Calculated properties

ordered Mg0.75Cd0.25O (P3m1, trigonal)
functional: PBEsol on HSE06 bands+SOC
one-third of the trace of the electron mobility tensor at 300 K: 110.7 cm²/(V s)
electron mobility in the ab plane at 300 K: 118.8 cm²/(V s)
c-axis electron mobility μn (300 K): 94.47 cm²/(V s)